Calculations on NiScGaO4 (Imma) with r2SCAN+U yield a 50 K vibrational entropy of 3.5 J/(mol K), a 100 K vibrational entropy of 21.7 J/(mol K), a 200 K vibrational entropy of 71.4 J/(mol K), a 298 K vibrational entropy of 118.3 J/(mol K), a 600 K vibrational entropy of 223.3 J/(mol K) and a 1000 K vibrational entropy of 308.0 J/(mol K).